| crystal | space group | functional | result |
|---|---|---|---|
| Pd10SeS | P-1 | GGA-PBEsol | unit-cell volume 176.1 Å³; number of formula units Z 1 |
| Cu3Au-type PdCu₃ | - | vdW-DF-cx | unit cell volume 49.36 Å³; number of formula units Z 1; volume per atom 12.34 Å³ |
| Ag₂CoI₄ | I-42m, no. 121 | r²SCAN+U+rVV10 | cell volume 491.3 Å³; number of atoms in the cell 14 |
| MnCo₄Ga | P3m1, no. 156 | r²SCAN | unit cell volume 69.60 Å³; number of formula units Z 1; volume per atom 11.60 Å³ |